{"formula": "Al1 Mn2 Zn1", "sg": "P4/mmm, no. 123", "xc": "PBEsol", "cell volume (Z = 1) [Å³]": 50.88}